Computed values

r2SCAN run on Si7C in P-43m finished: specific heat (300 K) = 0.727 J/g·K
PBEsol run on IrSn4 in Ccce, +2% uniaxial strain along [001], other dimensions held finished: uniaxial stress σ (positive in tension) = 2.763 GPa
r2SCAN+rVV10 run on bismuth thiophosphate (BiPS4) in P2_1/c finished: bulk/shear modulus ratio = 2.09, P-wave velocity V_P = 2.88 km s⁻¹, transverse elastic wave velocity v_t = 1.55 km s⁻¹, average elastic wave velocity v_m = 1.73 km s⁻¹, θ_D = 177 K, κ_min = 0.39 W/m-K
r2SCAN+rVV10 run on Bi2Sn2Au3 in C2/m finished: reflectance at 450 nm = 73 %, reflectance at 550 nm = 76 %, reflectance at 633 nm = 74 %, reflectance at 650 nm = 74 %
r2SCAN run on Pd4Mg in I4/m finished: 4d-projected local density of states at the Fermi level per eV per palladium atom = 1.16
r2SCAN+rVV10 run on Sr2P2Se6 in P2_1/c, at a temperature of 600 K finished: single-grain lattice thermal conductivity κ_l (a axis, 100 nm grain) = 0.61 W/m-K, lattice thermal conductivity κ_L of an individual 100 nm crystallite along the b axis = 0.59 W/m-K, lattice thermal conductivity along the c axis within a single 100 nm grain = 0.74 W/m-K
PBEsol run on TaS in P63/mmc finished: calculated band-gap energy = 0.00 eV
r2SCAN+rVV10 run on sulfur (S) in P3_121 finished: calculated band-gap energy = 2.12 eV [expt.: S (orthorhombic, Fddd): band gap = 2.6 eV]
r2SCAN+rVV10 run on GaAgPoSe in I2_12_12_1 finished: E_above_hull = 63 meV atom⁻¹, cohesive energy = 3.12 eV/atom, calculated density = 6.83 g/cm^3, E_form (SOC) = -0.238 eV/atom
MACE-MPA-0 (machine-learned potential) run on La6Sn3N2 in I4/mmm finished: elastic stiffness coefficient c44 = 15.84 GPa, ν_H = 0.311, polycrystalline P-wave velocity = 3.367 km s⁻¹, v_t (polycrystal) = 1.763 km s⁻¹, elastic-constant Debye temperature T_D = 189.8 K
r2SCAN run on hexagonal Li2O2 in P63/mmc, (10-11) surface, ending in half a plane of Li over Li and O, from the bulk band edges finished: surface electron affinity (EA) = 0.76 eV
r2SCAN run on Al2Ba3Ge2 in Immm, neutral missing Ba atom (V(Ba)), Wyckoff 4j, x = 0.5, y = 0, z = 0.18, barium-rich growth finished: defect formation energy = 2.04 eV
r2SCAN run on SnCu4P10 in R3m finished: wavenumber ν̃ of the most intense IR line = 376 cm⁻¹, highest infrared intensity among the vibrational modes = 154 km/mol, total IR intensity = 525 km/mol, largest ω_LO among the polar modes = 494 cm⁻¹
r2SCAN run on Pt6Ca2BP in Pmmn finished: width of the hyperbolic frequency range = 0.00 eV, mean imaginary part of the interband dielectric function from 800 to 2500 nm = 40
r2SCAN-L run on ScMoN3 in Pmc21 finished: hole conductivity effective mass (directional harmonic mean) = 1.117 m_0
r2SCAN run on Ti2Co3Sn2 in P-4m2 finished: calculated density = 7.93 g/cm^3, formation energy with respect to competing phases = 34 meV atom⁻¹, cohesive energy = 4.63 eV/atom, DOS(E_F) = 0.61 per eV per atom
PBEsol run on CsBaGaCl6 in P312 finished: calculated band-gap energy = 3.58 eV
r2SCAN+D3(BJ) run on BrI in Cmcm finished: cell volume per atom = 37.3 Å3/atom
r2SCAN run on PtMgLiGe in F-43m finished: heat of formation = -0.65 eV/atom
r2SCAN run on NiBaSi3 in Cmcm finished: shear elastic modulus = 51.7 GPa, elastic modulus = 127 GPa, lateral contraction ratio ν = 0.23, calculated density = 5.00 g/cm^3, bulk modulus B = 79.0 GPa, universal anisotropic index = 0.67
r2SCAN run on VPd3 on top of β-Ga2O3 (-201) finished: interfacial energy σ = 1.18 J/m2
phonons at Γ and the response to a field (r2SCAN+rVV10) run on rhombohedral bismuth telluride in R-3m, temperature: 600, bands: hse06, carriers: holes, doping: 19 finished: total (electronic + ionic) dielectric constant passed to AMSET = 73.5, effective polar-mode energy E_po = 16 meV
r2SCAN run on Bi3Se4 in R-3m finished: width of the photon-energy range with indefinite permittivity = 0.00 eV, CIE 1976 a,b chroma = 6, L* colour parameter = 80, a* (redness/greenness) = -2, b* = -6, minimum plasma energy over polarizations = 2.25 eV
r2SCAN with HSE06 band edges run on YZnPO in R-3m, Li on Zn's site, in the growth that favours it most finished: E_form at the VBM (q = 0) = 0.72 eV, E_form at the VBM (q = -1) = 0.75 eV
r2SCAN run on GaSc5Sb2 in I4/mcm finished: MFA critical temperature T_c = 693 K, Weiss temperature θ_W = 672 K, magnon band width = 959 meV
r2SCAN run on GaZnZr4 in I422 finished: dip position in the reflection spectrum = 620 nm, reflectance at the dip minimum = 56 %
r2SCAN run on Pt2ThB2C in I4/mmm finished: imaginary part of the interband dielectric function at 3 eV = 11, imaginary part of the interband dielectric function at 5 eV = 8.3
r2SCAN run on Zn5Ag2Rh in I4/mmm (remark: metallic, and in good metals electrons carry most of the heat) finished: bulk/shear modulus ratio = 2.73, P-wave velocity V_P = 4.49 km s⁻¹, transverse elastic wave velocity v_t = 2.23 km s⁻¹, average elastic wave velocity v_m = 2.50 km s⁻¹, θ_D = 305 K, κ_min = 0.84 W/m-K
PBEsol+D3 run on BSi2P in I-42d, pressure: 4 GPa finished: minimum optical phonon frequency ω_min at the Γ point (imaginary modes negative) = 186.9 cm⁻¹
r2SCAN+rVV10 run on film of cubic Cu3TaS4 (100) on rock-salt CdO (100) finished: closest atomic contact across the interface = 1.87 Å
r2SCAN run on RuMnTlO6 in P312 finished: effective mass of holes in the a–b plane = 3.7 m_0, c-axis hole mass m_h,c = 6.1 m_0
r2SCAN+rVV10 run on C12H23Al2NO in P-1 finished: zz component of the N electric-field-gradient tensor in its principal axis system = 5.70 ×10²¹ V/m², N quadrupolar asymmetry parameter η_Q = 0.82, size of the N NMR quadrupolar coupling C_Q = 2.82 MHz, highest nuclear quadrupole resonance frequency of nitrogen = 2.70 MHz, zz component of the O electric-field-gradient tensor in its principal axis system = -19.3 ×10²¹ V/m², O quadrupolar asymmetry parameter η_Q = 0.69